Calculated properties

According to HSE06, Cu vacancy in La3CuSiS7 in P63 (remark: further charges may be stable) has a charge-state transition level (+/−) referenced to the VBM of 0.37 eV and a charge-state transition level (+/−) under the CBM of 2.30 eV.